crystal & symmetry & system & method & mean isomer shift δ with respect to metallic iridium [mm/s] \\
\hline
tetragonal GeIr$_2$SiSr & P4/nmm & 193Ir Mössbauer spectrum & r2SCAN meta-GGA & 0.48 \\